- lanthanum indium germanide (La₂InGe₂) (P4/mbm, tetragonal): r2SCAN meta-GGA unit cell volume 265.5 Å³, number of atoms in the cell 10
- η-AuSn4 (Ccce): r2SCAN+D3(BJ) unit cell volume (20 atoms) 499.6 Å³
- Rb2RuO2Cl4 (I4/mmm): MACE-MPA-0 (machine-learned potential) unit cell volume (Z = 2) 547.3 Å³, volume per atom 30.41 Å³
- Pb2CdF6 (C2/c): r2SCAN meta-GGA unit cell volume (36 atoms) 590.8 Å³, volume per atom 16.41 Å³